formula & method & cell volume [Å³] \\
\hline
Nb3Ge (A15, Pm-3n, 8 atoms per cell) & experiment & 135.2 \\